Calculated properties

LiIr2 (Fd-3m)
functional: MACE-MPA-0 (machine-learned potential)
lowest optical phonon at the zone centre (negative if imaginary): -42.99 cm⁻¹

Au5Cu (P4/mmm)
functional: MACE-MPA-0 (machine-learned potential)
lowest optical phonon at the zone centre (negative if imaginary): 35.81 cm⁻¹

CoVTa (P4/nbm)
functional: GGA-PBEsol
lowest optical phonon at the zone centre (negative if imaginary): 73.87 cm⁻¹

HfAgRbF₆ (P312)
functional: PET-MAD-S 1.6 (machine-learned potential)
lowest optical phonon at the zone centre (negative if imaginary): 26.90 cm⁻¹

CsRbTe2 (Pmc21), -2% biaxial strain in the (001) plane
functional: r2SCAN meta-GGA
lowest optical phonon at the zone centre (negative if imaginary): 26.60 cm⁻¹

ScO₂ (C2/m), uniaxial ε_[100] = +3%, ε_⊥ = 0
functional: GGA-PBEsol
lowest optical phonon at the zone centre (negative if imaginary): 192.6 cm⁻¹

β-SiC, (111) in-plane biaxial strain of +0.5%
functional: EDIP (force field)
lowest optical phonon at the zone centre (negative if imaginary): 1086 cm⁻¹

ε-TiO, (0001) plane strained biaxially by +4.5%, remaining dimensions unchanged
functional: PET-OMat-S (machine-learned potential)
lowest optical phonon at the zone centre (negative if imaginary): 231.5 cm⁻¹

Hg₃Pt₂Sr (P6/mmm), in the SrPt₂Zn₃ lattice
functional: HSE06 hybrid DFT
lowest optical phonon at the zone centre (negative if imaginary): -40.56 cm⁻¹

AlZnMgSr (F4̄3m), pressurized to 1.5 GPa
functional: PET-OMAD-S (machine-learned potential)
lowest optical phonon at the zone centre (negative if imaginary): 105.1 cm⁻¹

SnGeSeTe (P2₁/m), uniaxial ε_[010] = +2%, ε_⊥ = 0
functional: DFT-LDA
lowest optical phonon at the zone centre (negative if imaginary): 30.84 cm⁻¹

PbCo₄Sc₅ (P4/mmm)
functional: DFT-LDA
lowest optical phonon at the zone centre (negative if imaginary): 38.99 cm⁻¹

PtIn2 (Fm-3m), +1.2% biaxial strain in the (111) plane
functional: GGA-PBEsol
lowest optical phonon at the zone centre (negative if imaginary): 132.9 cm⁻¹

ordered AlAs₀.₂₅Sb₀.₇₅ (P3m1)
functional: DFT-LDA
lowest optical phonon at the zone centre (negative if imaginary): 40.57 cm⁻¹

InB₃P₄ (P4̄m2)
functional: MACE-MPA-0 (machine-learned potential)
lowest optical phonon at the zone centre (negative if imaginary): 74.24 cm⁻¹

SnLa (Cmcm)
functional: r2SCAN meta-GGA
lowest optical phonon at the zone centre (negative if imaginary): 72.86 cm⁻¹

Mg5SSeTe3 (R3m)
functional: r2SCAN meta-GGA
lowest optical phonon at the zone centre (negative if imaginary): 29.73 cm⁻¹

Cr₄Ti₄C₃N (I4mm)
functional: GGA-PBEsol
lowest optical phonon at the zone centre (negative if imaginary): 186.7 cm⁻¹

ZnMg₃Ge₈O₂₀ (Pm)
functional: rigid-ion Morse (force field)
lowest optical phonon at the zone centre (negative if imaginary): -53.37 cm⁻¹

Mo₃TiS₆Te₂ (P3m1), (0001) in-plane biaxial strain of +3%
functional: r2SCAN+D3(BJ)
lowest optical phonon at the zone centre (negative if imaginary): 17.02 cm⁻¹

GaRhFeZr (F4̄3m), (001) in-plane biaxial strain of -0.75%
functional: r2SCAN meta-GGA
lowest optical phonon at the zone centre (negative if imaginary): 189.7 cm⁻¹

CdSiF6 (R-3)
functional: r2SCAN meta-GGA
lowest optical phonon at the zone centre (negative if imaginary): 122.8 cm⁻¹
mean electronic relative permittivity: 2.113
long-wavelength refractive index (mean over directions): 1.454
birefringence (extraordinary less ordinary index): 0.008

NiCoIr₂ (C2/m), uniaxial ε_[100] = +1.5%, ε_⊥ = 0
functional: MACE-MPA-0 (machine-learned potential)
lowest optical phonon at the zone centre (negative if imaginary): 95.11 cm⁻¹

Na2ScInCl6 (R3), on the lattice of Na2ScInBr6
functional: GGA-PBEsol
lowest optical phonon at the zone centre (negative if imaginary): 32.79 cm⁻¹
mean electronic relative permittivity: 3.070
long-wavelength refractive index (mean over directions): 1.752
birefringence (extraordinary less ordinary index): -0.013